* orthorhombic Rb2NbI2Cl4 (No. 69): r²SCAN+rVV10 E above hull 17 meV per atom, cohesive energy per atom 3.53 eV atom⁻¹, ρ 3.72 g/cc, SOC-corrected formation energy -1.683 eV atom⁻¹
* triclinic C28H34CdN6O10 (No. 2): r²SCAN+rVV10 E above hull 151 meV per atom, cohesive energy per atom 4.84 eV atom⁻¹, ρ 1.69 g/cc
* orthorhombic Cr2MoO8 (No. 35): r²SCAN+U+rVV10 E above hull 122 meV per atom, ρ 3.79 g/cc
* orthorhombic RbCuPdF5 (No. 74): r²SCAN+U E above hull 14 meV per atom, ρ 4.69 g/cc